Task: estimate the LAK result for Li<sub>2</sub>TaNbO<sub>6</sub> [R3, rhombohedral].
Answer: unit cell volume (hexagonal axes) 326.2 Å³ and number of formula units Z 3

Q: What does r2SCAN+rVV10 give for α-SnS [Pnma]?
A: The unit cell volume (Z = 4) is 197.1 Å³.

Task: estimate the r2SCAN meta-GGA result for Sr<sub>2</sub>Hf<sub>6</sub>N<sub>9</sub> [P-31m, trigonal].
Answer: unit cell volume 236.3 Å³ and number of atoms in the cell 17

Q: What does r2SCAN meta-GGA give for RuAuF<sub>6</sub> [P-31c, trigonal]?
A: The unit cell volume (Z = 2) is 232.3 Å³.

Q: What does r2SCAN meta-GGA give for La<sub>2</sub>Pd<sub>3</sub>Al<sub>2</sub> [Cmcm, orthorhombic]?
A: The unit cell volume (28 atoms) is 598.6 Å³.

Q: What does DFT (PBEsol) give for Co3NiSi8 [C2/m]?
A: The unit cell volume is 301.5 Å³ and the number of formula units Z is 2.

Task: estimate the r2SCANh result for CdZnSi2P4 [I-4].
Answer: unit cell volume 320.3 Å³, number of formula units Z 2 and volume per atom 20.02 Å³

Task: estimate the HSE06 hybrid DFT result for NaZr<sub>2</sub>AsTe<sub>2</sub> [R-3m, rhombohedral].
Answer: unit cell volume (hexagonal axes, Z = 3) 449.5 Å³

Q: What does DFT-LDA give for NbTiC<sub>2</sub> [R-3m, rhombohedral]?
A: The unit cell volume (hexagonal axes, 12 atoms) is 124.2 Å³.

Q: What does HSE06 hybrid DFT give for MoSi2-type Au2Al [I4/mmm]?
A: The unit cell volume (6 atoms) is 98.46 Å³.

Q: What does PET-OMAD-S+D3(BJ) (machine-learned potential) give for Li<sub>2</sub>AlBSe<sub>4</sub> [I-4, tetragonal]?
A: The unit cell volume is 310.9 Å³, the number of formula units Z is 2 and the volume per atom is 19.43 Å³.

Q: What does r2SCAN+rVV10 give for Cs<sub>2</sub>BaIn<sub>2</sub>Br<sub>6</sub> [C2/m, monoclinic]?
A: The unit cell volume (Z = 2) is 958.1 Å³ and the volume per atom is 43.55 Å³.

Q: What does r2SCAN meta-GGA give for Zr4C3 [C2/m]?
A: The unit cell volume is 208.6 Å³ and the number of formula units Z is 2.

Q: What does HSE06 hybrid DFT give for Ca4FeMnNiC5 [Cm] (remark: doubtful)?
A: The unit cell volume (24 atoms) is 406.3 Å³.

Task: estimate the SevenNet-l3i5 (machine-learned potential) result for Al2TeSSe [Cc].
Answer: unit cell volume (Z = 4) 590.6 Å³

Q: What does HSE06 hybrid DFT give for Y2SiCrO8 [I-4]?
A: The unit cell volume is 270.8 Å³ and the number of formula units Z is 2.

Task: estimate the OFR2 result for MgHf<sub>2</sub>In<sub>3</sub> [P4/mmm, tetragonal].
Answer: unit cell volume (6 atoms) 126.9 Å³

Q: What does DFT (PBEsol) give for HfMoN2 [P4/mmm]?
A: The unit cell volume is 42.47 Å³ and the number of atoms in the cell is 4.

Task: estimate the DFT (PBEsol) result for RuIrNiAl<sub>3</sub> [P4mm, tetragonal].
Answer: unit cell volume 76.70 Å³ and number of atoms in the cell 6

Q: What does DFT (PBE) give for CsSnF3 [Pm-3m]?
A: The unit cell volume (5 atoms) is 110.2 Å³.

Task: estimate the r2SCAN meta-GGA result for NaBF<sub>4</sub> [I-42m, tetragonal].
Answer: unit cell volume 138.1 Å³ and number of atoms in the cell 12

Q: What does DFT (PBE) give for Pd<sub>3</sub>CoSe<sub>2</sub>Te<sub>2</sub> [P3m1, trigonal]?
A: The unit cell volume is 155.2 Å³ and the number of formula units Z is 1.

Q: What does DFT (PBEsol) give for MnP-type NiSi [Pnma, orthorhombic]?
A: The unit cell volume is 94.50 Å³, the number of formula units Z is 4 and the volume per atom is 11.81 Å³.

Q: What does r2SCAN+rVV10 give for LaRh(BO<sub>3</sub>)<sub>2</sub> [R-3, rhombohedral]?
A: The unit cell volume (hexagonal axes) is 336.9 Å³ and the number of formula units Z is 3.